Simulation summary

1. I1 O9 Pr1 V2 (Pbcm, No. 57): DFT (r2SCAN) per-axis rms displacement of Pr atoms from equilibrium at 0 K 0.033 Å, per-axis rms displacement of V atoms from equilibrium at 0 K 0.038 Å, per-axis rms displacement of I atoms from equilibrium at 0 K 0.034 Å, per-axis rms displacement of O atoms from equilibrium at 0 K 0.064 Å
2. MnMoO3(SeO3)·H2O (P-1, No. 2): r2SCAN+U Mo-site Vzz 8.02 ×10²¹ V/m², η of the EFG at Mo 0.32, Mo quadrupolar coupling constant CQ (absolute value) 4.27 MHz, max. NQR freq. (Mo) 1.26 MHz, Se-site Vzz -37.2 ×10²¹ V/m², η of the EFG at Se 0.49
3. PbF2(110) grown on SrF2(110), fit 2: r2SCAN+rVV10 interface separation energy 1.16 J m-2, shortest nearest-neighbour distance across the interface 2.50 Å, dipole-induced potential shift at the interface 0.922 eV
4. B1 Nb5 Ru4 (Pm, No. 6): DFT (r2SCAN) net spin moment 0.00 μB per atom
5. Ac2 Mg1 O6 Ru1 (Fm-3m, No. 225): DFT (r2SCAN) distance between the nearest ruthenium and oxygen atoms 1.98 Å, distance between the nearest magnesium and oxygen atoms 2.01 Å, distance between the nearest actinium and oxygen atoms 2.82 Å
6. Ba1 Cu1 La1 S3 (Pnma, No. 62), CB electrons: r2SCAN + spin-orbit coupling (PF/τ)_max (300 K) 4.8 ×10¹⁰ W/(m K² s), (PF/τ)_max (600 K) 12 ×10¹⁰ W/(m K² s), (PF/τ)_max (900 K) 18 ×10¹⁰ W/(m K² s)
7. Pd1 Sn1 Ti2 (P4/mmm, No. 123): DFT (r2SCAN) Pd quadrupolar coupling constant CQ (absolute value) 129 MHz, max. NQR freq. (Pd) 38.7 MHz, Sn-site Vzz -11.0 ×10²¹ V/m², η of the EFG at Sn 0.00
8. As2 Fe1 K3 O6 (P-3m1, No. 164): hybrid DFT (HSE06) calculated smallest direct band-gap energy Eg,dir 2.60 eV
9. Cr1 Hf1 Na1 S4 (P2/m, No. 10): DFT (r2SCAN) Neel temperature 50 K, T_MFA 105 K, paramagnetic Curie temperature θp 35 K, total magnon bandwidth W_mag 34 meV, fastest spin-wave speed 5.6 km/s, lowest magnon velocity 0.93 km/s
10. Cu2 Sc3 Zn1 (P-3m1, No. 164): DFT (r2SCAN) wavelength of the reflectance dip 500 nm, reflectivity at the dip 35 %
11. Ba1 Pd1 Sn3, (100)-cut slab, ca. 10 Å thick: HISS+SOC (remark: doubtful) density of states within about 0.2 eV of the Fermi energy 0.336 states/eV per atom
12. O4 Ti1 Zr1 (I41/a, No. 88): hybrid DFT (HSE06) electronic dielectric constant 5.07, n 2.25, double refraction 0.158, normal-incidence reflectance below the band gap 0.148, electronic polarizability αe 8.87 Å³ per formula unit [expt.: O4 Ti1 Zr1 (Pbcn): refractive index = 2.2 (film, at 500 nm)]
13. C13H23ClO (P21, No. 4): r2SCAN+rVV10 shifted to the HSE06 gap n∞ 1.62, electronic dielectric constant 2.61, refractive index at a wavelength of 589 nm 1.63, birefringence Δn at long wavelengths 0.036, birefringence Δn at 589 nm 0.038, Vd 67
14. Co1 Ge4 (P3121, No. 152): WC (remark: doubtful: it includes the strain energy of another functional's geometry) ΔEf -0.11 eV/atom
15. Au1 Nb1 Pd6 (P4/mmm, No. 123), (100) surface plane, outermost layer NbPd2Au, subsurface 4 Pd: DFT (r2SCAN) WF 4.70 eV
16. Be2 Ge1 N4 Si1 (I-42m, No. 121): DD-RSH-CAM with spin-orbit coupling calculated band gap 5.33 eV
17. Ba1 O6 Pd1 Sc2 (P21/c, No. 14): r2SCAN+rVV10 net spin moment 0.00 μB per atom
18. K1 S5 Tl1 (Cm, No. 8), with the lattice vectors of RbTlS5: hybrid DFT (HSE06) calculated band gap 2.38 eV
19. LaIrNi2 (R3m): HSE12s density of states within about 0.4 eV of the Fermi energy 0.457 states/eV per atom
20. Ta2B(001) grown on SrTiO3(100): r2SCAN+rVV10 (remark: this method failed a lab check: work of separation) interface separation energy 3.03 J m-2
21. F4 Ge1 Ni1 (Pmn21, No. 31): hybrid DFT (HSE06) calculated band gap 5.12 eV
22. Bi3 Co1 O7 (Ama2, No. 40): hybrid DFT (HSE06) calculated band gap 1.36 eV
23. Bi6 Pd1 Pt1 (C2/m, No. 12): r2SCAN+rVV10 calculated fundamental gap including spin–orbit effects 0.00 eV
24. Bi3 In4 Pb1 (I4/mcm, No. 140), (103) surface plane: r2SCAN+rVV10 WF 4.14 eV
25. ordered ScHf0.25Zr0.75 (Pmn21, No. 31): DFT (r2SCAN) compression modulus 75 GPa
26. Ir2 Rh6 Zn1 (C2/m, No. 12): DFT (r2SCAN) L* (CIELAB colour) 90, CIE a* 0.00, colour coordinate b* 3, CIELAB chroma C* 3
27. Hf1 Ni2 Zr2 (P4/mbm, No. 127): DFT (r2SCAN) g(EF) 1.01 per eV per atom
28. P2 V1 (C2/m, No. 12), under uniaxial strain of +1.6% in the [001] direction: BEEF-vdW density of states within about 0.2 eV of the Fermi energy 0.184 states/eV per atom, energy relative to the unstrained structure 3.240 meV/atom, σ (uniaxial, tension positive) 4.731 GPa
29. Al(111) grown on Gd3GaO6(110): r2SCAN+rVV10 (remark: this method failed a lab check: work of separation) interface separation energy 1.07 J m-2
30. CaF2(111) grown on SiO2(101) [P41212]: r2SCAN+rVV10 shortest nearest-neighbour distance across the interface 1.59 Å, dipole-induced potential shift at the interface -2.44 eV
31. CaNbWO6 (Pc): r2SCAN+U bulk-to-shear modulus ratio 2.31, longitudinal speed of sound 6.46 km/s, transverse speed of sound 3.39 km/s, Debye sound velocity vD 3.79 km/s, Debye characteristic temperature 485 K, theoretical minimum κL 1.4 W m-1 K-1
32. Cl1 Cs1 O5 Se1 U1 (P21/c, No. 14): DFT (r2SCAN) calculated band gap 2.45 eV